Computed values

According to r2SCAN+rVV10, Cs2MnSnSe4 (space group Fddd, no. 70) has a total magnetic moment per atom of 0.00 μB per atom.